DFT results

Crystal	Symmetry	System	Method	Remark	Result
TiNiCuAl	F$\bar{4}$3m	under biaxial strain of +1% in the (001) plane	r2SCAN+rVV10	-	density of states within about 0.2 eV of the Fermi energy 0.482 states/eV per atom; average v$_{F}$ 3.265 10⁵ m/s; strain energy E$_{s}$ 1.461 meV atom⁻¹; mean in-plane stress σ$_{∥}$ (positive = tensile) 1.794 GPa
PtZn$_{2}$Cu$_{4}$	R3m	-	HSE	-	density of states within about 0.2 eV of the Fermi energy 0.281 states/eV per atom
PtSbSe	P3m1	(11-20) surface, 3.9 Å film	r2SCAN+SOC	doubtful	density of states within about 0.2 eV of the Fermi energy 0.762 states/eV per atom
TiTa$_{4}$W$_{5}$ (101)	P4/mmm	d$_{slab}$ = 9.4 Å	vdW-DF-cx	-	density of states within about 0.2 eV of the Fermi energy 0.845 states/eV per atom